Simulation summary

| crystal | space group | theory | result |
|---|---|---|---|
| Au₃NiBa₈ | No. 21 | r2SCAN | states at the Fermi level per eV per atom of its element (Ba 5d) 0.74; states at the Fermi level per eV per atom of its element (Ni 3d) 0.11; states at the Fermi level per eV per atom of its element (Au 5d) 0.020 |
| ordered SrMg₀.₂Zn₀.₈ | No. 123 | r2SCAN | states at the Fermi level per eV per atom of its element (Sr 4d) 0.82; states at the Fermi level per eV per atom of its element (Zn 3d) 0.005 |
| BiPd₁₄Y | No. 123 | r2SCAN | states at the Fermi level per eV per atom of its element (Y 4d) 0.18; states at the Fermi level per eV per atom of its element (Pd 4d) 1.04; states at the Fermi level per eV per atom of its element (Bi 6s) 0.10; states at the Fermi level per eV per atom of its element (Bi 6p) 0.40 |
| La3Ni2Ag4 | C2/m | r2SCAN | states at the Fermi level per eV per atom of its element (La 5d) 1.01; states at the Fermi level per eV per atom of its element (La 4f) 0.10; states at the Fermi level per eV per atom of its element (Ni 3d) 0.36; states at the Fermi level per eV per atom of its element (Ag 4d) 0.038 |
| Ni₃Mn | No. 166 | r2SCAN | states at the Fermi level per eV per atom of its element (Mn 3d) 0.38; states at the Fermi level per eV per atom of its element (Ni 3d) 0.56 |
| Cu₂ZrCa | No. 123 | r2SCAN | states at the Fermi level per eV per atom of its element (Ca 3d) 0.61; states at the Fermi level per eV per atom of its element (Zr 4d) 1.12; states at the Fermi level per eV per atom of its element (Cu 3d) 0.13 |
| Cu₂Se | No. 12 | r2SCAN+rVV10 | states at the Fermi level per eV per atom of its element (Cu 3d) 0.066; states at the Fermi level per eV per atom of its element (Se 4p) 0.22 |
| ZrPb₄Sb₃O₁₃ | No. 160 | r2SCAN | states at the Fermi level per eV per atom of its element (Pb 6s) 0.035; states at the Fermi level per eV per atom of its element (Pb 6p) 0.23; states at the Fermi level per eV per atom of its element (Zr 4d) 0.19; states at the Fermi level per eV per atom of its element (Sb 5s) 0.18; states at the Fermi level per eV per atom of its element (Sb 5p) 0.016; states at the Fermi level per eV per atom of its element (O 2p) 0.049 |
| Co₃S₈ | No. 148 | r2SCAN | states at the Fermi level per eV per atom of its element (Co 3d) 0.37; states at the Fermi level per eV per atom of its element (S 3p) 0.096 |
| Ir₄Rh₅W | No. 1 | r2SCAN | states at the Fermi level per eV per atom of its element (W 5d) 0.70; states at the Fermi level per eV per atom of its element (Rh 4d) 0.97; states at the Fermi level per eV per atom of its element (Ir 5d) 0.86 |
| SnHf₃C | No. 63 | r2SCAN | states at the Fermi level per eV per atom of its element (Hf 5d) 0.59; states at the Fermi level per eV per atom of its element (Sn 5s) 0.011; states at the Fermi level per eV per atom of its element (Sn 5p) 0.13; states at the Fermi level per eV per atom of its element (C 2p) 0.061 |
| In₈Pd₄Sr | No. 139 | r2SCAN | states at the Fermi level per eV per atom of its element (Sr 4d) 0.55; states at the Fermi level per eV per atom of its element (Pd 4d) 0.25; states at the Fermi level per eV per atom of its element (In 5s) 0.074; states at the Fermi level per eV per atom of its element (In 5p) 0.27 |
| BiPd3O6 | Cmmm | r2SCAN | states at the Fermi level per eV per atom of its element (Bi 6s) 0.032; states at the Fermi level per eV per atom of its element (Bi 6p) 0.085; states at the Fermi level per eV per atom of its element (Pd 4d) 0.39; states at the Fermi level per eV per atom of its element (O 2p) 0.15 |
| Zn₅Ag₇La | No. 44 | r2SCAN | states at the Fermi level per eV per atom of its element (La 5d) 1.29; states at the Fermi level per eV per atom of its element (La 4f) 0.099; states at the Fermi level per eV per atom of its element (Ag 4d) 0.047; states at the Fermi level per eV per atom of its element (Zn 3d) 0.008 |
| Co₂Mg₃Sc₄ | No. 10 | r2SCAN | states at the Fermi level per eV per atom of its element (Sc 3d) 0.97; states at the Fermi level per eV per atom of its element (Co 3d) 0.30 |
| VTi₂B₂ | No. 127 | r2SCAN | states at the Fermi level per eV per atom of its element (Ti 3d) 0.71; states at the Fermi level per eV per atom of its element (V 3d) 0.84; states at the Fermi level per eV per atom of its element (B 2p) 0.11 |